First-principles data

* Ba3NiIr2O9 (P63/mmc), (0001) surface, ending in half a plane of Ni over BaO3: r2SCAN work function Φ 4.07 eV
* monoclinic KYGeS4 (P2_1), T = 600 K: r2SCAN+rVV10 a-axis lattice thermal conductivity 0.91 W/(m·K), phonon thermal conductivity along b 0.78 W/(m·K), κL along c 0.44 W/(m·K)
* hexagonal ScPdGa (P-6m2): BEEF-vdW lowest q = 0 optical phonon frequency ν_opt (minus sign if imaginary) 92.05 cm^-1
* tetragonal La2Au2Bi (P4/mbm): r2SCAN+rVV10 (ρλ)_max (worst transport axis) 25.5 ×10⁻¹⁶ Ω m²